| Crystal | Space group | Functional | Result |
|---|---|---|---|
| orthorhombic Ti2Au2Al3Ga | Fmmm, #69 | PET-MAD-S 1.6 (machine-learned potential) | unit cell volume (32 atoms) 500.2 Å³ |
| In2GaPSb2 | P3m1 | PET-OMat-S (machine-learned potential) | volume of the unit cell (Z = 1) 185.6 Å³; volume per atom 30.94 Å³ |
| NaTlMnI6 | P312 | r2SCAN+U+rVV10 | cell volume V 325.2 Å³; number of atoms in the cell 9 |
| MnGeTe2 | R-3m | r²SCAN | cell volume (hexagonal axes) 310.8 Å³; number of formula units Z 3; volume per atom 25.90 Å³ |
| monoclinic Y3LuZn4P4O4 | Pm, #6 | r²SCAN | conventional cell volume 260.2 Å³; number of formula units Z 1 |
| WMoSi | R3m | PW91 | volume of the conventional unit cell (hexagonal axes) 137.2 Å³; number of formula units Z 3 |
| rhombohedral La2RuZn3 | R-3m, #166 | DFT-LDA | volume of the unit cell (hexagonal axes, 18 atoms) 332.1 Å³ |
| trigonal Cs2PbF6 | P-3m1, #164 | vdW-DF3-opt2 | conventional cell volume 176.1 Å³; number of formula units Z 1; volume per atom 19.57 Å³ |